First-principles data

1. MoCo5Si4 (P4/mmm): DFT (PBEsol) magnetic moment 0.23 μB/atom
2. SnScAgSe3 (Cmcm): r²SCAN + SOC valence spin splitting 0.00 meV, valence spin splitting coefficient α 0.00 eV Å, conduction spin splitting 0.00 meV, conduction spin splitting coefficient α 0.00 eV Å